1. BaZnBe2(BO3)2F2 (P-3, trigonal): r2SCAN effective mass of holes in the a–b plane 1.9 m_0